We ran HSE06 on LaO3PdRb in C2/m, monoclinic and found that its calculated minimum direct band gap is 2.55 eV and its calculated E_gap with SO coupling is 2.15 eV.